First-principles data

Q: What does r2SCAN give for monoclinic F1 N5 Y6 (space group C2/m, no. 12)?
A: The convex hull distance ΔE_hull is 17 meV per atom, the atomization energy per atom is 6.24 eV atom⁻¹, the electronic density of states at the Fermi level N(EF) is 0.21 per eV per atom, the unrenormalized Sommerfeld coefficient γ0 is 5.9 mJ/(mol K²) and the ρ is 5.86 g/cm^3.

Q: What does r2SCAN give for monoclinic Cu2 Sc8 Zn1 (space group C2/m, no. 12)?
A: The convex hull distance ΔE_hull is 89 meV per atom, the atomization energy per atom is 3.87 eV atom⁻¹, the electronic density of states at the Fermi level N(EF) is 0.82 per eV per atom, the unrenormalized Sommerfeld coefficient γ0 is 21.3 mJ/(mol K²) and the ρ is 3.98 g/cm^3.

Task: estimate the r2SCAN result for tetragonal Ge1 Mo1 Ni14 (space group P4/mmm, no. 123).
Answer: convex hull distance ΔE_hull 51 meV per atom, atomization energy per atom 4.69 eV atom⁻¹, electronic density of states at the Fermi level N(EF) 1.16 per eV per atom, unrenormalized Sommerfeld coefficient γ0 43.7 mJ/(mol K²) and ρ 9.40 g/cm^3

Q: What does r2SCAN give for Sr3PtAu3 (space group C2/m)?
A: The convex hull distance ΔE_hull is 32 meV per atom, the atomization energy per atom is 3.86 eV atom⁻¹, the electronic density of states at the Fermi level N(EF) is 0.37 per eV per atom, the unrenormalized Sommerfeld coefficient γ0 is 6.09 mJ/(mol K²), the ρ is 9.04 g/cm^3 and the SOC-corrected formation energy is -0.794 eV atom⁻¹.